Computed values

Within r2SCAN+U, NbVF6 (space group P-1) is found to have a magnetic moment of 0.5 μB/atom.
CsCu2I3 (space group Cmcm) (geometry from r2SCAN plus rVV10 nonlocal correlation) was studied in PBEsol-1/2, where its calculated band gap equals 3.4 eV.